Calculated properties

According to r2SCAN+rVV10, GeSb2Te4 (R3m, rhombohedral) has a unit cell volume (hexagonal axes) of 661.7 Å³, a number of atoms in the cell of 21 and a volume per atom of 31.51 Å³.
According to r2SCAN+rVV10, AsOCl (P2_12_12_1, orthorhombic) has a conventional cell volume of 244.8 Å³, a number of atoms in the cell of 12 and a volume per atom of 20.40 Å³.
According to r²SCAN, Ag2InGaTe2Se2 (Pc, monoclinic) has a cell volume V of 470.1 Å³ and a number of formula units Z of 2.
According to Stillinger-Weber (force field), ordered Cd0.25Hg0.25Zn0.5S (R3m, rhombohedral) has a unit cell volume (hexagonal axes, 24 atoms) of 533.6 Å³.
At the MACE-MPA-0 (machine-learned potential) level, V2S3 (R-3c, rhombohedral) shows a unit cell volume (hexagonal axes, 30 atoms) of 481.8 Å³.
At the SOGGA level, LaAu2ZnAl (F222) shows a conventional cell volume (20 atoms) of 404.8 Å³.
According to SevenNet-0 (machine-learned potential), CsGe (Cmcm, orthorhombic) has a cell volume V of 325.4 Å³ and a number of formula units Z of 4.
According to GGA-PBEsol, ordered ScZnSi0.5Ge0.5 (P-6m2, hexagonal) has a volume of the unit cell (6 atoms) of 98.62 Å³ and a volume per atom of 16.44 Å³.
According to PBE+D3, CeVO4 (I41/amd) has a volume of the unit cell (24 atoms) of 344.4 Å³.
At the r²SCAN level, Ti2InGe (P6_3/mmc, hexagonal) shows a cell volume V of 155.2 Å³ and a number of formula units Z of 2.
At the DFT-LDA level, Y2Au2MgSn (P3m1, trigonal) shows a conventional cell volume (6 atoms) of 133.4 Å³ and a volume per atom of 22.24 Å³.
At the EAM (force field) level, Pt3Au (Pm-3m, cubic) shows a cell volume of 64.55 Å³ and a number of atoms in the cell of 4.
According to PET-MAD-S 1.6 (machine-learned potential), YBi2O4Br (P4/mmm, tetragonal) has a unit cell volume (8 atoms) of 139.2 Å³ and a volume per atom of 17.41 Å³.
At the r²SCAN level, BeMnF6 (Cc) shows a unit-cell volume of 356.5 Å³, a number of formula units Z of 4 and a volume per atom of 11.14 Å³.
At the GGA-PBEsol level, Al4N2PAs (Pm, monoclinic) shows a cell volume V of 123.4 Å³ and a number of formula units Z of 1.
At the GGA-PBE level, Sm2Sc2Ni7Si2 (Pbam) shows a unit cell volume (Z = 2) of 402.5 Å³ and a volume per atom of 15.48 Å³.
According to r²SCAN, ordered Cu2Si0.5Ge0.5S3 (P1, triclinic) has a conventional cell volume (12 atoms) of 214.2 Å³ and a volume per atom of 17.85 Å³.
At the r2SCAN+rVV10 level, Ca38Mn7Bi15N15 (P4/mmm, tetragonal) shows a volume of the unit cell of 1637 Å³, a number of formula units Z of 1 and a volume per atom of 21.83 Å³.
According to GGA-PBEsol, stannite Cu2HgSiTe4 has a conventional cell volume (Z = 2) of 438.0 Å³.
At the MACE-MPA-0 (machine-learned potential) level, Sr2TiPbO6 (P4/mmm, tetragonal) shows a volume of the unit cell (10 atoms) of 139.3 Å³.
At the r2SCAN+D4 level, RbSc(SeO3)2 (P6_3mc, hexagonal) shows a conventional cell volume (Z = 2) of 327.8 Å³ and a volume per atom of 16.39 Å³.
At the SevenNet-0+D3(BJ) (machine-learned potential) level, LuScCu2O2Se2 (P4mm) shows a volume of the conventional unit cell (Z = 1) of 117.8 Å³.
At the GGA-PBEsol level, Mg4SnSe5 (R-3m) shows a unit cell volume (hexagonal axes, Z = 3) of 646.7 Å³.
According to GGA-PBEsol, Ba3CaSe4 (P4/mmm, tetragonal) has a conventional cell volume of 263.9 Å³ and a number of formula units Z of 1.
According to PET-OMat-S (machine-learned potential), Au2Cu5 (C2/m, monoclinic) has a conventional cell volume (Z = 2) of 192.0 Å³.
According to PET-OMat-S (machine-learned potential), Al3P2As (C222, orthorhombic) has a conventional cell volume of 521.1 Å³, a number of formula units Z of 4 and a volume per atom of 21.71 Å³.
At the r2SCAN+rVV10 level, HgTeI (C2/m, monoclinic) shows a unit cell volume (Z = 4) of 441.2 Å³.
According to r²SCAN, CsLiSO4 (F-43m, cubic) has a cell volume V (28 atoms) of 502.0 Å³.
According to GGA-PBE, TiIrGe (P6_3/mmc, hexagonal) has a unit cell volume (6 atoms) of 90.60 Å³.
At the rigid-ion Morse (force field) level, high-temperature clinoenstatite (MgSiO3) (C2/c) shows a volume of the unit cell of 441.7 Å³ and a number of atoms in the cell of 40.
At the SevenNet-l3i5 (machine-learned potential) level, IrIn2 (P4/mmm, tetragonal) (remark: doubtful: it relaxed to a cell whose proportions differ from the given one's by over 8%) shows a volume of the conventional unit cell of 64.98 Å³ and a number of formula units Z of 1.
At the GGA-PBEsol level, MoAs (P6_3/mmc, hexagonal) shows a unit-cell volume of 126.8 Å³ and a number of formula units Z of 4.